* Cr$_2$O$_3$, (010)-oriented slab, about 8 Å thick, with V for the outermost Cr: r²SCAN DOS within ~0.2 eV of E$_F$ 0.366 states/eV per atom, degree of spin polarisation around E$_F$ 99.97 %, maximum local spin moment 2.918 μB
* CrSr$_2$SbO$_6$ in #14: r²SCAN+U electron effective mass 0.74 m_0
* AuSb in Cmcm: r²SCAN+rVV10 450 nm reflectance 65 %, 550 nm reflectance 66 %, 633 nm reflectance 68 %, 650 nm reflectance 68 %
* film of NiSi(111) (Pnma) on GaSb(100) (F-43m): r²SCAN+rVV10 (remark: this method failed a lab check: work of separation) separation work 1.81 J m⁻²
* CoTa$_4$Ge in #124: r²SCAN density of states at the Fermi level 0.59 per eV per atom
* GaSeCl in #31: r²SCAN+rVV10 Ga–Cl nearest-neighbor distance 2.15 Å, Ga–Se nearest-neighbor distance 2.42 Å
* skutterudite EuOs4Sb12: r²SCAN+rVV10 computed energy band gap 0.00 eV
* antifluorite Rb$_2$O, p-type transport: HSE06 + spin-orbit coupling peak relaxation-time-normalized power factor at room temperature 40 ×10¹⁰ W/(m K² s), peak relaxation-time-normalized power factor at 600 K 57 ×10¹⁰ W/(m K² s), peak relaxation-time-normalized power factor at 900 K 61 ×10¹⁰ W/(m K² s)